r2SCAN with HSE06 band edges predicts that S on C's site in B4C in Cm (site 2a at 0.2 0 0.99) has an unpaired-spin count for q = +2 of 0.00, an unpaired-spin count for q = 0 of 0.00, an unpaired-spin count for q = -1 of 1 and an unpaired-spin count for q = -2 of 0.00.
r2SCAN + SOC predicts that electron transport in tetragonal AgHg₂InS₄ in #121 (remark: The undoped crystal's own electrons and holes change the coefficient by 10 μV/K or more up to 10¹⁸ per cm³ at 600 K and up to 10¹⁹ at 900 K, and the second set's often at heavier doping and lower temperature too. Those values hang on the gap, and on giving electrons and holes the same relaxation time. r2SCAN usually makes a gap too narrow. HSE06 gives these bands a gap of 0.90 eV) has a maximum S²σ/τ at 900 K for abs(S) ≥ 100 μV/K of 4.9 ×10¹⁰ W/(m K² s).
DFT-r2SCAN predicts that Tc₃La on an amorphous zirconia substrate (remark: a learned potential made the glass) has a work function of the metal surface exposed by separating the interface of 2.815 eV and an unrelaxed work of separation of 3.071 J/m^2.
DFT-r2SCAN gives triclinic SrCaB₅O₉Cl·H₂O in #1 a Frohlich constant for electrons of 3.81, an electron polaron binding energy of 185 meV, an electron polaron effective mass of 1.3 m_e, a Fröhlich α (holes) of 11.8 and an effective LO phonon energy ħω_LO of 46 meV.
optB88-vdW predicts that tetragonal ScRhAu₂ in #123 has a lowest zone-center optical phonon frequency (negative if imaginary) of 92.11 cm⁻¹.
PBEsol+SOC predicts that tetragonal Co₄PdPt₃ in #139 has a density of electronic states g(E) within roughly 0.2 eV on either side of the Fermi level of 1.185 states/eV per atom, a largest single-site spin moment (m_max) of 1.857 Bohr magnetons and a maximum absolute site-resolved orbital moment m_orb of 0.105 Bohr magnetons.
WC gives the hexagonal Y₂SnC(10-10) surface in #194 (9.3 Å slab) a density of electronic states g(E) within roughly 0.2 eV on either side of the Fermi level of 0.431 states/eV per atom.
r2SCAN+rVV10 shifted to the HSE06 gap predicts that Ba6PdSe5 in C2/m has a 589 nm index of refraction with vibration direction approximately normal to (100) of 2.88, a real part of the refractive index for E ∥ b at 589 nm of 2.90 and a n (λ = 589 nm, E at 7° to c) of 2.91.